Simulation summary

Formula  Symmetry  Functional  Result
trigonal copper disulfide (CuS2)  P-3  DFT (r2SCAN)  cell volume (Z = 6) 388.8 Å³
tetragonal AsIn3Sb2  I-4m2  PET-OMAD-S (machine-learned potential)  unit-cell volume (Z = 2) 388.8 Å³
monoclinic GeO7W2  P21/c  r2SCAN+U+rVV10  volume of the unit cell (Z = 4) 430.4 Å³; volume per atom 10.76 Å³
hexagonal AgLiSe  P63/mmc  r2SCAN+D4  cell volume (Z = 2) 114.4 Å³; volume per atom 19.07 Å³
hexagonal CsLuS2  P63/mmc  PET-OMAD-S (machine-learned potential)  unit cell volume 214.4 Å³; number of atoms in the cell 8
monoclinic NiPd2Sn4  C2/m  DFT (r2SCAN)  volume of the conventional unit cell 276.1 Å³; number of atoms in the cell 14
MgLi2SnSSe3  Cm  DFT (PBEsol)  unit cell volume 387.6 Å³; number of formula units Z 2; volume per atom 24.22 Å³
Lu2GaAlS5O  Cm  DFT (PBEsol)  conventional cell volume (20 atoms) 387.9 Å³
tetragonal Al3NiPt2  I-42d  DFT (PBEsol)  unit cell volume 392.7 Å³; number of atoms in the cell 24
RbK2In3Br6  C2/m  r2SCAN+rVV10  volume of the unit cell (Z = 2) 869.5 Å³; volume per atom 36.23 Å³
monoclinic B2Bi4O9  P21/c  DFT (r2SCAN)  volume of the conventional unit cell (60 atoms) 819.0 Å³; volume per atom 13.65 Å³
t-zirconia  -  DFT (PBE)  conventional cell volume 69.63 Å³; number of formula units Z 2
CdI2-type hafnium diselenide  -  PBE+D3(BJ)  cell volume 72.66 Å³; number of atoms in the cell 3
tetragonal Cr2Rh9Zn  P4/mmm  DFT (r2SCAN)  unit cell volume (Z = 1) 162.8 Å³
SnPbS2  P4/mmm  DFT (r2SCAN)  unit cell volume 102.6 Å³; number of formula units Z 1
rutile germanium dioxide  P42/mnm  PET-MAD-S 1.6 (machine-learned potential)  unit-cell volume (6 atoms) 55.88 Å³
ScPtIn  P-62m  hybrid DFT (HSE06)  volume of the unit cell (Z = 3) 174.5 Å³
tetragonal Ag2Ca3Mg  P4/mmm  DFT (r2SCAN)  cell volume V 162.9 Å³; number of atoms in the cell 6
L11 NiCu  R-3m  PET-OMat-S (machine-learned potential)  unit cell volume (hexagonal axes) 66.99 Å³; number of formula units Z 3; volume per atom 11.16 Å³
hexagonal CdHgSeTe  P-6m2  rVV10  conventional cell volume 275.7 Å³; number of formula units Z 2; volume per atom 34.46 Å³
triclinic MoO7V2  P-1  r2SCAN+U+rVV10  cell volume (30 atoms) 367.2 Å³
KZrF5  Immm  SevenNet-l3i5+D3(BJ) (machine-learned potential)  cell volume 287.9 Å³; number of atoms in the cell 14
Cd3SSe2  Imm2  DFT (PBEsol)  unit cell volume 324.5 Å³; number of atoms in the cell 12
orthorhombic MoSi6VW  Fmm2  hybrid DFT (HSE06)  unit cell volume 469.6 Å³; number of formula units Z 4; volume per atom 13.04 Å³